Computed values

r2SCAN+rVV10 predicts that triclinic C₁₆H₃₂In₂N₄ [P1̄] has a distance to the convex hull of 194 meV/atom, a cohesive energy per atom of 4.15 eV per atom and a crystal density of 1.72 g/cm^3.

r2SCAN+rVV10 predicts that monoclinic LiCeCl₅ [C2/c] has a distance to the convex hull of 73 meV/atom, a cohesive energy per atom of 3.96 eV per atom and a crystal density of 2.65 g/cm^3.

DFT-r2SCAN gives tetragonal SrCu₂(BO₃)₂ [I4/mcm] a distance to the convex hull of 35 meV/atom, a cohesive energy per atom of 5.65 eV per atom and a crystal density of 4.08 g/cm^3. As measured, SrCu2(BO3)2 (tetragonal, I-42m) has a density of 4.1 g/cm³.

r2SCAN+rVV10 predicts that triclinic C₂₁H₁₅BrO [P1̄] has a distance to the convex hull of 208 meV/atom, a cohesive energy per atom of 5.30 eV per atom and a crystal density of 1.58 g/cm^3.

r2SCAN+U gives monoclinic Tl₂PuI₂Br₄ [C2/m] a distance to the convex hull of 67 meV/atom and a crystal density of 5.85 g/cm^3.

r2SCAN+rVV10 gives orthorhombic Ir₂S₂BrCl [Pmm2] a distance to the convex hull of 22 meV/atom, a cohesive energy per atom of 4.55 eV per atom, a crystal density of 7.48 g/cm^3 and a DFT+SOC formation energy of -0.522 eV per atom.

r2SCAN+U+rVV10 gives triclinic C₁₄H₂₆CoO₂₀S₂ [P1̄] a distance to the convex hull of 102 meV/atom and a crystal density of 1.86 g/cm^3.

r2SCAN+U predicts that orthorhombic CaVSb₂O₈ [Cmmm] has a distance to the convex hull of 122 meV/atom, a crystal density of 5.40 g/cm^3 and a DFT+SOC formation energy of -2.119 eV per atom.